Crystal  Symmetry  System  Method  Remark  Electronic specific-heat coefficient γ [mJ/(mol K²)]
L10 CoPt  -  +2.4% axial strain in the [110] direction  PBEsol+DMFT  -  45.94
BaSrFe2Co2P4  C222, #21  1/1 SL  PBEsol+DMFT  -  12.89
MoGaB4  Immm, #71  -  PBEsol+DMFT  -  5.874
Ta2NiS4  P-3m1  sheet, 2 layers  PBEsol+DMFT  -  21.420
NiAu3  P4/mmm, #123  -3% biaxial strain parallel to (001)  PBEsol+DMFT  -  8.660
ZrNb4Mn5  P4/mmm, #123  -  PBEsol+DMFT  -  16.42
CrIn4  Im-3m, #229  -  PBEsol+DMFT  -  2.675
Ni7Ge  P-6m2, #187  +3.6% (0001) biaxial strain, out-of-plane dimension fixed  PBEsol+DMFT  -  116.88
ordered VS0.8Se1.2  P3m1, #156  -3.6% axial strain in the [1-100] direction  PBEsol+DMFT  -  8.526
LuCo2In  Pmma, #51  -  PBEsol+DMFT  -  55.64
SrPtPdO6(11-20) slab  P312, #149  7.8 Å thick film  PBEsol+DMFT  -  9.135
ZrRuCo4  F-43m  +1% biaxial strain in the (001) plane  PBEsol+DMFT  -  74.70
Ca4Co3Ir3Pb2  R-3m, #166  +3% biaxial strain parallel to (0001)  PBEsol+DMFT  -  267.7
Rh2NiGe(110) slab  Fm-3m, #225  4.2 Å thick film  PBEsol+DMFT  -  36.904
NbPt  Pmma, #51  -  PBEsol+DMFT  -  3.912
ZrIr2Ni  P4/mmm, #123  -  PBEsol+DMFT  -  9.024
TaWIr3Co3  Amm2, #38  -  PBEsol+DMFT  -  20.112
FePb2  P4_2/mnm, #136  -  PBEsol+DMFT  not the ground state  15.372
Hf2VS4Te2  C2/m  sheet, 1 layer  PBEsol+DMFT  -  54.081
NbFe4Au  F-43m, #216  -  PBEsol+DMFT  -  153.78
CoNi2(0001) slab  P-3m1, #164  18.0 Å thick film  PBEsol+DMFT  -  63.03
VMoS2Se2  R3m  -2.4% biaxial strain in the (0001) plane  PBEsol+DMFT  -  12.300
HfMoGa  P4/nmm, #129  -  PBEsol+DMFT  -  2.517
W3VSi2C6  P3m1, #156  -  PBEsol+DMFT  -  22.81
NiAu2In3  P3m1, #156  -  PBEsol+DMFT  -  5.910
Ta3TiC4  Pm-3m, #221  -  PBEsol+DMFT  -  5.904
LaFeAl4Ge2  R-3m  -  PBEsol+DMFT  -  19.960
Ta2RuCN2  Pm, #6  -  PBEsol+DMFT  -  9.210
Mn3MoCo4  I4/mmm  -  PBEsol+DMFT  -  78.944
Cr6CoAl  P4/mmm, #123  -  PBEsol+DMFT  -  57.096
Ti3Au2In  P4/mmm, #123  -  PBEsol+DMFT  -  26.742
CrFe2Co  I-4m2, #119  -  PBEsol+DMFT  -  22.740